Calculated properties

Crystal; Space group; Functional; Plasma frequency anisotropy ω_p,mid/ω_p,max along the principal axes; Solar absorptivity of a planar surface [%]; Light transmittance τ_v of a layer of thickness 200 nm under daylight illumination [%]; Quasi-static Q_LSPR (−ε_1/ε_2) at 555 nm; R(555 nm) [%]; Variation of reflectance R with polarisation at 555 nm [points]
Sc₃CoSi₂; Pnma, orthorhombic; r²SCAN; 0.76; 47; 0.00; 0.00; 50; 2